Computed values

B5N2PAs2 (R3m, rhombohedral) by HSE06 → unit-cell volume (hexagonal axes, 30 atoms) 301.0 Å³
half-Heusler TiPtSn (F-43m) by MACE-MPA-0 (machine-learned potential) → unit cell volume (Z = 4) 241.7 Å³
CuSiP2 (I-42d, tetragonal) by PBEsol → conventional cell volume 282.2 Å³, number of atoms in the cell 16, volume per atom 17.64 Å³
TaNbBi2O10 (Pm, monoclinic) by PET-MAD-S 1.6 (machine-learned potential) → cell volume 210.3 Å³, number of formula units Z 1
GaSe (I4/mcm) by LDA → cell volume V 341.1 Å³, number of formula units Z 8, volume per atom 21.32 Å³
FeGeVO5 (C2/c, monoclinic) by r2SCAN+U → unit-cell volume 382.1 Å³, number of atoms in the cell 32
pyrochlore Lu2V2O7 by HSE06 → unit cell volume (88 atoms) 967.8 Å³
SnZn4S3Se2 (R3m, rhombohedral) by PBEsol → volume of the unit cell (hexagonal axes) 679.7 Å³, number of formula units Z 3, volume per atom 22.66 Å³
Ge3Si3N8 (R3, rhombohedral) by MACE-MPA-0+D3(BJ) (machine-learned potential) → volume of the unit cell (hexagonal axes) 442.4 Å³, number of atoms in the cell 42
NiCu5 (P2/m, monoclinic) by EAM (force field) → volume of the conventional unit cell 70.09 Å³, number of atoms in the cell 6
Ca2AuAs (Amm2, orthorhombic) by r2SCAN+rVV10 → unit-cell volume (8 atoms) 194.7 Å³
TaTiHf2Nb2Si4 (P2/m, monoclinic) by HSE03 → volume of the unit cell (Z = 1) 162.6 Å³, volume per atom 16.26 Å³
Co5InAl4 (P4/mmm, tetragonal) by r²SCAN → unit cell volume 121.4 Å³, number of formula units Z 1, volume per atom 12.14 Å³
Mg2ZrIn3 (Cmmm, orthorhombic) by r²SCAN → unit cell volume 260.2 Å³, number of atoms in the cell 12
LuSc22MoSe24S24 (P1, triclinic) by r²SCAN → unit cell volume (Z = 1) 1550 Å³, volume per atom 21.53 Å³
B33 ZrNi (Cmcm) by PET-OMat (a learned potential that was trained on PBE), at its own relaxed structure and not DFT's → cell volume V (8 atoms) 133.5 Å³, volume per atom 16.69 Å³